## EuSnSbO6 in No. 149
r2SCAN meta-GGA results
CV,m at 50 K: 27.9 J/(mol K)
CV,m at 100 K: 69.3 J/(mol K)
CV,m at 200 K: 133.2 J/(mol K)
CV,m at 298 K: 170.1 J/(mol K)
CV,m at 600 K: 207.9 J/(mol K)
CV,m at 1000 K: 217.8 J/(mol K)

## Ruddlesden–Popper Sr3V2O7
PBEsol+DMFT results
electronic heat capacity coefficient: 18.66 mJ/(mol K²)

## AlAsO3 in R-3
r2SCAN+rVV10 results
CV,m at 50 K: 7.0 J/(mol K)
CV,m at 100 K: 25.0 J/(mol K)
CV,m at 200 K: 62.0 J/(mol K)
CV,m at 298 K: 85.5 J/(mol K)
CV,m at 600 K: 112.0 J/(mol K)
CV,m at 1000 K: 120.0 J/(mol K)

## Ti2MnPd in No. 123
r2SCAN meta-GGA results
distance to the convex hull: 0.0 meV per atom
cohesive energy (E_coh): 4.57 eV per atom
DOS at EF: 0.81 per eV per atom
Sommerfeld parameter γ from the bare DOS at EF: 7.64 mJ/(mol K²)
D_calc: 7.50 g/cm^3

## Hf2TiIr9 in No. 164
PET-OMAD-S (machine-learned potential) results
isotropically averaged linear thermal expansion coefficient (TEC) at 300 K: 6.997 ppm/K
Gruneisen gamma at 300 K: 2.186
constant-pressure heat capacity at 300 K: 290.9 J/(mol K)
S_298.15: 425.5 J/(mol K)

## TaZrMoS6 in No. 156
PBEsol+DMFT results
electronic heat capacity coefficient: 6.480 mJ/(mol K²)

## AgSn2Sb3 in No. 9
r2SCAN+rVV10, harmonic results
r2SCAN ratio of the top to the bottom of the first phonon gap (1 if gapless): 1
r2SCAN ZPE: 21.2 meV per atom
lattice vibrational entropy (r2SCAN, T = 298 K): 268.8 J/(mol K)

## Sc6Zn2Al in No. 71
r2SCAN meta-GGA results
distance to the convex hull: 58 meV per atom
cohesive energy (E_coh): 3.68 eV per atom
DOS at EF: 0.89 per eV per atom
Sommerfeld parameter γ from the bare DOS at EF: 18.81 mJ/(mol K²)
D_calc: 3.69 g/cm^3

## Ba3Ag9Zn2 in Immm
r2SCAN meta-GGA results
distance to the convex hull: 50 meV per atom
cohesive energy (E_coh): 2.67 eV per atom
DOS at EF: 0.35 per eV per atom
Sommerfeld parameter γ from the bare DOS at EF: 11.6 mJ/(mol K²)
D_calc: 7.30 g/cm^3

## non-crystalline Ge–Sb–Se (31 at.% Ge, 7 at.% Sb and 62 at.% Se)
r2SCAN+rVV10 results
remark: a learned potential made the glass
vibrational entropy at 300 K: 4.88 k_B per atom
ZPE: 27.2 meV per atom

## Zr4Pt2N in Fd-3m
r2SCAN meta-GGA results
distance to the convex hull: 1 meV per atom
cohesive energy (E_coh): 6.87 eV per atom
DOS at EF: 0.20 per eV per atom
Sommerfeld parameter γ from the bare DOS at EF: 3.22 mJ/(mol K²)
D_calc: 10.43 g/cm^3
SOC-corrected formation energy: -1.315 eV per atom

## Sc6RhPd2 in No. 71
r2SCAN meta-GGA results
distance to the convex hull: 65 meV per atom
cohesive energy (E_coh): 4.82 eV per atom
DOS at EF: 0.80 per eV per atom
Sommerfeld parameter γ from the bare DOS at EF: 17.01 mJ/(mol K²)
D_calc: 5.37 g/cm^3

## non-crystalline titanium lanthanum oxide (La/(Ti+La) = 0.18)
r2SCAN+rVV10 results
remark: a learned potential made the glass
vibrational entropy at 300 K: 2.21 k_B per atom
ZPE: 71.4 meV per atom

## V3Mn4Ge in No. 166
PBEsol+DMFT results
electronic heat capacity coefficient: 41.824 mJ/(mol K²)

## Ba4Cu2Sc2O9 in No. 69
r2SCAN meta-GGA results
CV,m at 50 K: 87 J/(mol K)
CV,m at 100 K: 197 J/(mol K)
CV,m at 200 K: 309 J/(mol K)
CV,m at 298 K: 359 J/(mol K)
CV,m at 600 K: 405 J/(mol K)
CV,m at 1000 K: 416 J/(mol K)

## Ba2Cu3O4F2 in No. 139
r2SCAN meta-GGA results
50 K vibrational entropy: 34 J/(mol K)
100 K vibrational entropy: 106 J/(mol K)
200 K vibrational entropy: 228 J/(mol K)
298 K vibrational entropy: 316 J/(mol K)
600 K vibrational entropy: 493 J/(mol K)
1000 K vibrational entropy: 629 J/(mol K)

## Sc2Pt9In in P4/mmm
r2SCAN meta-GGA results
distance to the convex hull: 3 meV per atom
cohesive energy (E_coh): 6.03 eV per atom
DOS at EF: 0.73 per eV per atom
Sommerfeld parameter γ from the bare DOS at EF: 20.8 mJ/(mol K²)
D_calc: 17.07 g/cm^3
SOC-corrected formation energy: -0.865 eV per atom

## Sc4RhIn in No. 123
PBEsol+DMFT results
electronic heat capacity coefficient: 28.548 mJ/(mol K²)

## TaTiSi in No. 125, (2,2) superlattice
PBEsol+DMFT results
electronic heat capacity coefficient: 3.423 mJ/(mol K²)

## monazite-type anhydrous calcium sulfate (CaSO4)
r2SCAN+rVV10, harmonic, at constant volume results
molar heat capacity at constant volume at 298 K (harmonic, r²SCAN): 97.8 J/(mol K)
measured: CaSO4 (Cmcm): heat capacity 99.7 J/(mol K) (298 K, anhydrous)

## lithium aluminum diselenide (LiAlSe2) in No. 122
r2SCAN+rVV10, quasi-harmonic to first order, at constant pressure, with the electrons' part, if any results
Cp(300 K) from r2SCAN: 88.8 J/(mol K)

## MoAl5 in No. 155
PBEsol+DMFT results
electronic heat capacity coefficient: 3.972 mJ/(mol K²)

## Y4ScCu5 in No. 123
r2SCAN meta-GGA results
distance to the convex hull: 24 meV per atom
cohesive energy (E_coh): 4.22 eV per atom
DOS at EF: 0.55 per eV per atom
Sommerfeld parameter γ from the bare DOS at EF: 13.0 mJ/(mol K²)
D_calc: 5.97 g/cm^3

## HoCrO3 in Pnma
r2SCAN+U results
CV,m at 50 K: 13.0 J/(mol K)
CV,m at 100 K: 34.5 J/(mol K)
CV,m at 200 K: 73.0 J/(mol K)
CV,m at 298 K: 94.5 J/(mol K)
CV,m at 600 K: 115.5 J/(mol K)
CV,m at 1000 K: 121.0 J/(mol K)

## La12Co6Si in Im-3
r2SCAN meta-GGA results
distance to the convex hull: 98 meV per atom
cohesive energy (E_coh): 4.27 eV per atom
DOS at EF: 0.66 per eV per atom
Sommerfeld parameter γ from the bare DOS at EF: 29.6 mJ/(mol K²)
D_calc: 6.57 g/cm^3

## Mg5PtAg4 in P4/mmm
r2SCAN meta-GGA results
distance to the convex hull: 12 meV per atom
cohesive energy (E_coh): 2.92 eV per atom
DOS at EF: 0.30 per eV per atom
Sommerfeld parameter γ from the bare DOS at EF: 7.0 mJ/(mol K²)
D_calc: 7.09 g/cm^3
SOC-corrected formation energy: -0.340 eV per atom

## Li4CuPu3Se8 in No. 12
r2SCAN meta-GGA results
distance to the convex hull: 49 meV per atom
cohesive energy (E_coh): 3.94 eV per atom
DOS at EF: 0.47 per eV per atom
Sommerfeld parameter γ from the bare DOS at EF: 17.6 mJ/(mol K²)
D_calc: 6.57 g/cm^3
SOC-corrected formation energy: -1.430 eV per atom

## Ca5AuPb4 in No. 123
r2SCAN meta-GGA results
distance to the convex hull: 3 meV per atom
cohesive energy (E_coh): 3.21 eV per atom
DOS at EF: 0.37 per eV per atom
Sommerfeld parameter γ from the bare DOS at EF: 8.8 mJ/(mol K²)
D_calc: 7.20 g/cm^3
SOC-corrected formation energy: -0.720 eV per atom

## Y2PtAl in P21/m
r2SCAN meta-GGA results
distance to the convex hull: 57 meV per atom
cohesive energy (E_coh): 5.28 eV per atom
DOS at EF: 0.66 per eV per atom
Sommerfeld parameter γ from the bare DOS at EF: 6.20 mJ/(mol K²)
D_calc: 7.08 g/cm^3
SOC-corrected formation energy: -0.899 eV per atom

## Ba2MgBi3 in No. 62
r2SCAN+rVV10 results
distance to the convex hull: 52 meV per atom
cohesive energy (E_coh): 3.18 eV per atom
DOS at EF: 0.34 per eV per atom
Sommerfeld parameter γ from the bare DOS at EF: 4.86 mJ/(mol K²)
D_calc: 7.00 g/cm^3
SOC-corrected formation energy: -0.868 eV per atom

## Ni2VGe in No. 123
r2SCAN meta-GGA results
distance to the convex hull: 103 meV per atom
cohesive energy (E_coh): 4.69 eV per atom
DOS at EF: 0.53 per eV per atom
Sommerfeld parameter γ from the bare DOS at EF: 5.00 mJ/(mol K²)
D_calc: 8.25 g/cm^3

## Rh2CrGa in No. 123
r2SCAN meta-GGA results
distance to the convex hull: 9 meV per atom
cohesive energy (E_coh): 4.78 eV per atom
DOS at EF: 0.54 per eV per atom
Sommerfeld parameter γ from the bare DOS at EF: 5.12 mJ/(mol K²)
D_calc: 9.95 g/cm^3